compound  space group  functional  remark  highest Γ-point phonon frequency [1/cm]
rhombohedral Sc3VO6  R-3, No. 148  PBEsol+U  without LO-TO splitting  685